DFT results

When Li$_2$TaO$_3$ (lithium tantalum oxide) (C2/m) (Immm atomic arrangement) is calculated with DFT-LDA (remark: doubtful: it includes the strain energy of another functional's geometry), the ΔE relative to the C2/m configuration is -29.69 meV atom⁻¹.